Al2PSb (P3m1) by PET-OMAD-S (machine-learned potential) → cell volume (4 atoms) 97.85 Å³
chalcopyrite ZnGeP$_2$ by r²SCAN+D4 → cell volume (Z = 4) 314.9 Å³
BiPd$_2$BaSb (P4/nmm) by DFT-r2SCAN → cell volume (Z = 2) 254.6 Å³, volume per atom 25.46 Å³
UPd2Al3 (P6/mmm) by DFT-r2SCAN (remark: not the ground state) → cell volume (6 atoms) 106.0 Å³
Pt$_2$VTi$_5$ (P$\bar{4}$m2) by DFT-r2SCAN → cell volume 124.3 Å³, number of formula units Z 1
Ba2CuTeSe6 (I4/m) by DFT-PBEsol → cell volume 551.5 Å³, number of formula units Z 2, volume per atom 27.58 Å³
Al$_3$TaTiHf$_2$ (P6mm) by DFT-r2SCAN → cell volume (Z = 1) 123.3 Å³
Rh$_7$Ta (Fm$\bar{3}$m) by SCAN → cell volume 445.5 Å³, number of atoms in the cell 32, volume per atom 13.92 Å³
Th$_3$Si$_4$ (Immm) by DFT-r2SCAN → cell volume 317.1 Å³, number of atoms in the cell 14
Ta$_7$Ru$_3$O$_{20}$ (Cmmm) by DFT-r2SCAN → cell volume (Z = 2) 691.2 Å³
CI$_3$F$_3$Sn (C2/m) by rVV10 → cell volume 960.1 Å³, number of formula units Z 4
Ga$_2$Os (Fddd) by r²SCAN+rVV10 → cell volume 336.0 Å³, number of formula units Z 8, volume per atom 14.00 Å³
tetragonal RbSrCl2Br (P4/mbm) by DFT-HSE06 → cell volume (10 atoms) 360.6 Å³
Ti$_2$Pb$_3$O$_7$ (Imm2) by r²SCAN+rVV10 → cell volume 1027 Å³, number of formula units Z 6
Pb$_5$Ge$_3$O$_{11}$ (P$\bar{6}$) by DFT-r2SCAN → cell volume (57 atoms) 972.4 Å³
Ga$_2$InAs$_3$ (P3m1) by DFT-PBE → cell volume (6 atoms) 154.7 Å³
Re$_2$NiO$_8$ (P$\bar{3}$m1) by r²SCAN+U+rVV10 → cell volume (11 atoms) 166.7 Å³
GaB$_2$Al$_3$Sb$_6$ (P31m) by revTPSS → cell volume (12 atoms) 302.0 Å³
IrAl$_{16}$Ga$_8$In$_7$O$_{48}$ (P2) by DFT-HSE06 → cell volume (Z = 1) 921.6 Å³
Mg2Si (P4/nmm) by DFT-r2SCAN → cell volume 118.9 Å³, number of formula units Z 2, volume per atom 19.81 Å³
AlLiHO (Cm) by r²SCAN+rVV10 → cell volume 1313 Å³, number of atoms in the cell 144
Pd$_3$Pt (I4/mmm) by SCAN → cell volume (8 atoms) 117.7 Å³
RuPu (Pm$\bar{3}$m) by PET-OMat-S (machine-learned potential) → cell volume (Z = 1) 38.46 Å³
Sc3AlN4 (Pm-3m) by MACE-MPA-0 (machine-learned potential) → cell volume 87.03 Å³, number of formula units Z 1, volume per atom 10.88 Å³